MnP (Pnma)
functional: DFT-PBEsol
conventional cell volume (Z = 4): 92.53 Å³

fluorite-type platinum dialuminide (Fm-3m)
functional: DFT-PBE
volume of the unit cell (12 atoms): 210.6 Å³
volume per atom: 17.55 Å³

orthorhombic Pb2HfGeO8 (Imm2)
functional: DFT-PBEsol
volume of the conventional unit cell (24 atoms): 299.0 Å³

monoclinic Al4Ga5InP6Sb4 (C2)
functional: hybrid DFT (HSE06)
volume of the unit cell: 964.7 Å³
number of formula units Z: 2

orthorhombic CdCaBaPAs (Cmc21)
functional: hybrid DFT (HSE06)
volume of the conventional unit cell (20 atoms): 553.8 Å³

trigonal B2AsSb (P3m1)
functional: DFT-PBE
volume of the conventional unit cell: 64.26 Å³
number of atoms in the cell: 4
volume per atom: 16.07 Å³

cubic AgSr4 (Pm-3m)
functional: DFT (r2SCAN)
cell volume: 248.5 Å³
number of atoms in the cell: 5

trigonal BiGaBa (P3m1)
functional: DFT (r2SCAN)
cell volume V (Z = 1): 102.2 Å³
volume per atom: 34.06 Å³

Cs2GeTe3 (C2/m)
functional: r2SCAN+rVV10
volume of the conventional unit cell (Z = 4): 1056 Å³

Mg4VO5 (I4/m)
functional: DFT (r2SCAN)
remark: not the ground state
volume of the unit cell (20 atoms): 189.5 Å³

zincblende indium monophosphide
functional: DFT (LDA)
cell volume: 197.4 Å³
number of formula units Z: 4
volume per atom: 24.68 Å³

tetragonal Al2Ru4ScLu5 (I4/mmm)
functional: DFT-PBEsol
volume of the unit cell: 447.5 Å³
number of formula units Z: 2

Au (Fm-3m)
functional: DFT (r2SCAN)
unit-cell volume (4 atoms): 71.24 Å³
volume per atom: 17.81 Å³

tetragonal Ga2AgHf7 (P4/mmm)
functional: DFT (r2SCAN)
volume of the conventional unit cell: 392.0 Å³
number of formula units Z: 2
volume per atom: 19.60 Å³

CrSi3 (P-1)
functional: DFT (r2SCAN)
unit cell volume: 1118 Å³
number of formula units Z: 20

Fe4PtNi3 (P4/mmm)
functional: DFT-PBE
volume of the conventional unit cell (8 atoms): 96.41 Å³